DFT results

crystal & symmetry & theory & result \\
\hline
YPd₂In intermetallic & P6₃/mmc, #194 & r²SCAN & shear modulus 34.5 GPa; Young's modulus 93.5 GPa; Poisson ratio 0.36; density 8.56 g/cm³; hydrostatic bulk modulus 109 GPa; universal anisotropy index 0.04 \\
Th₂Tl₃ intermetallic & P4/m, #83 & r²SCAN & shear modulus 29 GPa; Young's modulus 77 GPa \\
CNb₂SeTe & P321, #150 & r2SCAN+rVV10 & barrier to sliding 0.12 meV/Å²; barrier to sliding, at the harder gap if there are two 0.21 meV/Å² \\
AlB₃P₃Sb & Cm, #8 & GGA-PBEsol & lowest optical phonon at the zone centre (negative if imaginary) 97.19 cm⁻¹ \\